Na₄UO₂(CO₃)₃ in Cc, #9 was studied in HSE06 hybrid DFT, where its optical permittivity ε_opt equals 2.51, its n equals 1.59, its birefringence equals 0.120, its reflectance R (hν < E_g) equals 0.051 and its electronic part of the polarisability (α_el) equals 19.1 Å³ per formula unit. Measurements on Na4UO2(CO3)3 (phase not stated) find a refractive index of 1.645 (at 589 nm, middle principal value).